Computed values

Ba4In2Am2O11 (Amm2)
functional: r2SCAN
Bader partial charge averaged over Ba sites: 1.57 e
Bader partial charge averaged over In sites: 1.83 e
Bader partial charge averaged over Am sites: 2.28 e
Bader partial charge averaged over O sites: -1.32 e

TbVO4 (I41/amd)
functional: r2SCAN
Bader partial charge averaged over Tb sites: 2.28 e
Bader partial charge averaged over V sites: 2.27 e
Bader partial charge averaged over O sites: -1.14 e

KCaZnF6 (Imma)
functional: r2SCAN
Bader partial charge averaged over K sites: 0.92 e
Bader partial charge averaged over Ca sites: 1.70 e
Bader partial charge averaged over Zn sites: 1.72 e
Bader partial charge averaged over F sites: -0.72 e

BaSrCa2Ni (P4/mmm)
functional: r2SCAN
Bader partial charge averaged over Ba sites: 0.73 e
Bader partial charge averaged over Sr sites: 0.10 e
Bader partial charge averaged over Ca sites: 0.86 e
Bader partial charge averaged over Ni sites: -2.55 e